When PbSe$_{4}$ (P2$_{1}$2$_{1}$2$_{1}$) is calculated with HSE06, the theoretical smallest direct gap is 1.70 eV and the theoretical band gap including spin-orbit coupling is 1.58 eV.
We ran r2SCAN on Rb2BeO2 (C2/m) (remark: elastically unstable) and found that its mass per unit volume is 3.54 g/cm3.
We ran r2SCAN on SrHfO3 (P4mm) and found that its energy above the convex hull is 39 meV atom⁻¹, its cohesion energy is 6.95 eV per atom, its mass per unit volume is 7.47 g/cm3 and its energy of formation including the spin-orbit interaction is -3.612 eV per atom. In experiments on SrHfO3 (Pnma), the formation enthalpy is -426.26 kcal/mol (298 K). In experiments on SrHfO3 (orthorhombic perovskite, Pnma), the density is 7.6 g/cm³.
We ran r2SCAN on a neutral vacancy on the Hg sublattice (V$_{\mathrm{Hg}}$) in PbHgSr (P6$_{3}$mc) (Hg-rich growth conditions) and found that its E$_{f}$ is 0.61 eV.
When Pd$_{8}$V$_{2}$Mg (C2/m) is calculated with r2SCAN, the V 3d PDOS per atom integrated over occupied states is 3.7, the occupied V 3d band centre relative to E$_{F}$ is -1.91 eV, the Pd 4d PDOS per atom integrated over occupied states is 9.3 and the occupied Pd 4d band centre relative to E$_{F}$ is -3.02 eV.
When InAg$_{2}$Mg$_{3}$ (P4/mmm) is calculated with r2SCAN, the Ag 4d partial density of states at the Fermi level per eV per Ag atom is 0.027, the In 5s partial density of states at the Fermi level per eV per In atom is 0.12 and the In 5p partial density of states at the Fermi level per eV per In atom is 0.42.
When ordered ZrTa$_{0.5}$Nb$_{0.5}$Ge (Immm) is calculated with r2SCAN, the a-axis lattice constant is 3.842 Å, the cell length b is 3.895 Å, the c lattice constant is 14.93 Å, the mass per unit volume is 8.940 g/cm3, the average nearest-neighbor distance is 2.774 Å and the minimum distance from Nb to its nearest neighbors is 2.736 Å.
We ran r²SCAN+rVV10 on BiSr$_{2}$Te (Cmcm) and found that its DOS(E$_{F}$) is 0.47 per eV per atom.